[r2SCAN] Y2Pd5Ga5 (Pmmm): plasma energy = 4.83 eV, RMS Fermi velocity = 5.79 ×10⁵ m/s, resistivity–mean free path product (ρλ) = 13.4 ×10⁻¹⁶ Ω m², minimum plasma frequency = 4.60 eV, max. plasma freq. = 5.20 eV, resistivity × MFP along the best axis = 11.9 ×10⁻¹⁶ Ω m²
[r2SCAN] Ca2Ni4ZnGe3 (P-4m2): plasma energy = 4.58 eV, RMS Fermi velocity = 4.69 ×10⁵ m/s, resistivity–mean free path product (ρλ) = 11.5 ×10⁻¹⁶ Ω m², minimum plasma frequency = 3.81 eV, max. plasma freq. = 4.92 eV, resistivity × MFP along the best axis = 9.58 ×10⁻¹⁶ Ω m²
[r2SCAN] Sc3ZrNi4 (R-3m): plasma energy = 4.99 eV, RMS Fermi velocity = 4.72 ×10⁵ m/s, resistivity–mean free path product (ρλ) = 9.73 ×10⁻¹⁶ Ω m², minimum plasma frequency = 4.73 eV, max. plasma freq. = 5.11 eV, resistivity × MFP along the best axis = 9.31 ×10⁻¹⁶ Ω m²
[r2SCAN] Y4SnC2Bi (P-6m2): plasma energy = 4.18 eV, RMS Fermi velocity = 6.04 ×10⁵ m/s, resistivity–mean free path product (ρλ) = 22.3 ×10⁻¹⁶ Ω m², minimum plasma frequency = 0.71 eV, max. plasma freq. = 5.09 eV, resistivity × MFP along the best axis = 15.4 ×10⁻¹⁶ Ω m²
[r2SCAN] Ba5Mg4Ga (P4/mmm): plasma energy = 3.11 eV, RMS Fermi velocity = 4.41 ×10⁵ m/s, resistivity–mean free path product (ρλ) = 23.4 ×10⁻¹⁶ Ω m², minimum plasma frequency = 2.24 eV, max. plasma freq. = 3.47 eV, resistivity × MFP along the best axis = 19.1 ×10⁻¹⁶ Ω m²
[r2SCAN] TiIr2Al8 (Immm): plasma energy = 3.32 eV, RMS Fermi velocity = 4.96 ×10⁵ m/s, resistivity–mean free path product (ρλ) = 24.0 ×10⁻¹⁶ Ω m², minimum plasma frequency = 2.15 eV, max. plasma freq. = 4.89 eV, resistivity × MFP along the best axis = 12.2 ×10⁻¹⁶ Ω m²
[r²SCAN+rVV10] BaScSb (I4/mmm): plasma energy = 1.77 eV, RMS Fermi velocity = 2.48 ×10⁵ m/s, resistivity–mean free path product (ρλ) = 42.7 ×10⁻¹⁶ Ω m², minimum plasma frequency = 0.75 eV, max. plasma freq. = 2.10 eV, resistivity × MFP along the best axis = 31.0 ×10⁻¹⁶ Ω m²
[r2SCAN] Pd2Ag2Al (I4/mmm): plasma energy = 6.70 eV, RMS Fermi velocity = 10.9 ×10⁵ m/s, resistivity–mean free path product (ρλ) = 12.8 ×10⁻¹⁶ Ω m², minimum plasma frequency = 6.22 eV, max. plasma freq. = 7.58 eV, resistivity × MFP along the best axis = 11.0 ×10⁻¹⁶ Ω m²